Q: What does PET-MAD-S 1.6+D3(BJ) (machine-learned potential) give for Kr (space group P63/mmc) (at 3 GPa)?
A: The softest optical mode frequency at q = 0 (negative if unstable) is 46.27 cm^-1.

Task: estimate the r2SCAN+U result for orthorhombic Zn₂Ni₁₁O₁₃ (space group Immm).
Answer: mass density 6.81 g/cm³ and energy relative to competing phases 18 meV per atom

Q: What does r2SCAN meta-GGA give for orthorhombic AgBiZrS₄ (space group Imma) (at a temperature of 300 K)?
A: The median mean free path (MFP) of heat-conducting phonons is 44 nm, the κ-weighted median phonon speed is 1.8 km/s and the median τ of heat-carrying phonons is 23 ps.

Task: estimate the r2SCAN meta-GGA result for CaY2In9 (space group P4/mmm).
Answer: free-carrier plasma energy without interband screening 6.09 eV, ħω of the lowest plasmon 11.95 eV, −ε_1/ε_2 at 633 nm 0.91, solar absorptance of an opaque sample 25 %, visible light transmission (VLT) through a 10 nm film 18 % and hyperbolic bandwidth 0.00 eV

Task: estimate the MACE-MPA-0 (machine-learned potential) result for Ni2PdIn2 (space group P3m1) (on the lattice of Ni2CuIn2).
Answer: bulk modulus 125 GPa

Q: What does r2SCAN+rVV10 give for rhombohedral KLiB₂Br₈ (space group R3̄)?
A: The heat of formation is -0.99 eV per atom.

Q: What does DFT (PBEsol) give for Y2ScAlN4 (space group Pmmm)?
A: The mean atomic volume is 12.4 Å3/atom.

Q: What does r2SCAN+rVV10 give for hexagonal BaCu (space group P6₃/mmc)?
A: The barium 5d density of states at the Fermi energy per eV per barium atom is 0.64 and the copper 3d density of states at the Fermi energy per eV per copper atom is 0.046.

Task: estimate the r2SCAN meta-GGA result for trigonal Mg₂HgZnS₄ (space group P3m1) (at a pressure of 4 GPa).
Answer: mean atomic volume 21.4 Å3/atom

Task: estimate the r2SCAN with HSE06 band edges result for the point defect Naᵢ in triclinic Na₄PbO₄ (space group P1̄) (defect formation energy minimized over growth conditions) (remark: further charges may be stable).
Answer: E_f(q = +1, E_F = E_VBM) -1.61 eV

Task: estimate the HSE06 hybrid DFT result for the point defect V_{N} in triclinic Al₁₁O₁₅N (space group P1) (remark: further charges may be stable).
Answer: (+1/+3) level relative to the valence band maximum 1.65 eV, (+1/+3) level's depth below the conduction band minimum 4.30 eV, (0/+1) level relative to the valence band maximum 5.27 eV, (0/+1) level's depth below the conduction band minimum 0.69 eV, (-1/0) level relative to the valence band maximum 5.68 eV and (-1/0) level's depth below the conduction band minimum 0.28 eV

Task: estimate the r2SCAN with HSE06 band edges result for the point defect Liᵢ in cubic Sr(NO₃)₂ (space group Pa3̄) (remark: further charges may be stable).
Answer: E_ZPL (hole capture, initial charge 0) 4.26 eV, relaxation energy for hole capture in charge state 0 2.11 eV, mean phonon energy ħω for hole capture at q = 0 85 meV, classical barrier for nonradiative hole capture in charge state 0 0.55 eV, peak emission energy E_em for hole capture at charge 0 (if radiative) 2.16 eV and 300 K emission peak width (FWHM) for capture of a VBM hole by the 0 charge state 1.03 eV

Task: estimate the r2SCAN meta-GGA result for orthorhombic W₂Mo (space group Cmcm).
Answer: heat of formation 0.00 eV per atom

Task: estimate the HSE06 hybrid DFT result for tetragonal Ru₂Al₃ (space group I4/mmm).
Answer: softest optical mode frequency at q = 0 (negative if unstable) 149.4 cm^-1

Q: What does RPA+ on HSE06's orbitals give for vacancy-mediated N diffusion on the O sublattice in Ga₂O₃ (β-phase, charge state +1) (remark: this method missed its lab check)?
A: The barrier height for migration in the [0 1 0] direction is 2.36 eV.

Task: estimate the r2SCAN+rVV10 result for CsAgPb2Cl6 (space group P1).
Answer: effective mass m_n* for electrons 4° away from [111̄] 0.39 m_0, effective mass m_n* for electrons 12° away from [11̄1] 1.0 m_0 and effective mass m_n* for electrons 17° away from [11̄1̄] 2.5 m_0

Task: estimate the r2SCAN+U result for the monoclinic CuMnO₂(100) surface (space group C2/m) (on: cation).
Answer: E_ad of CO on a metal(loid) cation -0.27 eV, E_ad of H₂O on a metal(loid) cation -0.43 eV and ΔΔE_ads(CO − H₂O) at a metal/metalloid ion site 0.16 eV

Task: estimate the r2SCAN+rVV10 result for monoclinic Y₂Te₃ (space group C2/c).
Answer: average Bader volume of Y 16.3 Å3 and average Bader volume of Te 46.7 Å3

Q: What does r2SCAN+rVV10 give for HfZr2N (space group Cmc21)?
A: The magnetization M is 0.00 μB per atom.

Task: estimate the PET-OMat-S (machine-learned potential) result for MgPd2Ag (space group Fm-3m).
Answer: softest optical mode frequency at q = 0 (negative if unstable) 120.4 cm^-1

Q: What does r2SCAN+rVV10 with HSE06 band edges give for the fcc Cu(100)/monoclinic As₂Te₃(001) contact (remark: this method failed a lab check: a barrier's change between two metals on one substrate)?
A: The Schottky barrier to the conduction band is -0.0167 eV and the Schottky barrier to the valence band is 0.682 eV.

Task: estimate the HSE06+D3 result for hexagonal W₂TeSe₃ (space group P6̄m2).
Answer: magnetization M 0.00 μB per atom

Task: estimate the HSE06 hybrid DFT result for electron transport in rhombohedral NaNdS₂ (space group R3̄m).
Answer: S at carrier concentration 1e+18 cm⁻³ and T = 300 K -525 uV/K, S at carrier concentration 1e+19 cm⁻³ and T = 300 K -329 uV/K, S at carrier concentration 1e+20 cm⁻³ and T = 300 K -148 uV/K and S at carrier concentration 1e+21 cm⁻³ and T = 300 K -40 uV/K

Q: What does DFT (PBEsol) give for monoclinic Li₂ZnSiSe₂S₂ (space group C2)?
A: The static dielectric constant κ is 8.0.

Task: estimate the r2SCAN+rVV10 result for orthorhombic Cs₄OF₂ (space group Pbam).
Answer: zz component of the O electric-field-gradient tensor in its principal axis system 1.16 ×10²¹ V/m², quadrupole asymmetry parameter for oxygen 0.34, O quadrupolar coupling magnitude 0.718 MHz, highest O NQR frequency 0.211 MHz, zz component of the F electric-field-gradient tensor in its principal axis system 0.79 ×10²¹ V/m² and quadrupole asymmetry parameter for fluorine 0.21

Q: What does r2SCAN+rVV10 give for rhombohedral HgSnCl₂ (space group R3̄m)?
A: The ΔE_hull is 173 meV per atom, the cohesive energy is 2.45 eV per atom, the mass density is 4.99 g/cm³ and the E_form (SOC) is -0.709 eV per atom.

Q: What does r2SCAN + spin-orbit coupling give for electron transport in hexagonal La₃AgSiS₇ (space group P6₃)?
A: The maximum power factor per unit relaxation time (PF/τ) at 300 K is 7.1 ×10¹⁰ W/(m K² s), the maximum power factor per unit relaxation time (PF/τ) at 600 K is 12 ×10¹⁰ W/(m K² s) and the maximum power factor per unit relaxation time (PF/τ) at 900 K is 14 ×10¹⁰ W/(m K² s).

Q: What does r2SCAN meta-GGA give for tetragonal Al₃B₂As₅ (space group I4̄m2)?
A: The heat of formation is -0.24 eV per atom.

Task: estimate the r2SCAN meta-GGA result for cubic Ni₂Zn₃Ge (space group Fd3̄m).
Answer: magnetization M 0.00 μB per atom

Q: What does AMSET without the carriers' screening of phonons (r2SCAN's bands fitted to HSE06's, with spin-orbit coupling) give for chalcopyrite AgGaSe₂ (space group I4̄2d)?
A: The p-type carrier mobility at 600 K computed with AMSET is 16 cm²/(V s), the p-type PF_max (AMSET, 600 K) is 9.3 μW/(cm K²), the Seebeck coefficient calculated with AMSET at 600 K and a hole concentration of 10¹⁹ cm⁻³ is 387 uV/K, the p-type zT_max at 600 K for an assumed κ_lat is 0.37, the AMSET hole mobility along the second-best axis at 600 K is 14 cm²/(V s) and the hole POP scattering rate at 600 K (undoped crystal) is 135.8 per ps.

Task: estimate the r2SCAN+rVV10 result for Hf6NiSb2 (space group P-62m).
Answer: heat of formation -0.57 eV per atom

Task: estimate the r2SCAN meta-GGA result for Ag2MnCr2Se6 (space group C2/m).
Answer: zz component of the Ag electric-field-gradient tensor in its principal axis system -7.18 ×10²¹ V/m², quadrupole asymmetry parameter for silver 0.47, zz component of the Mn electric-field-gradient tensor in its principal axis system -0.99 ×10²¹ V/m², quadrupole asymmetry parameter for manganese 0.91, Mn quadrupolar coupling magnitude 7.89 MHz and highest Mn NQR frequency 2.12 MHz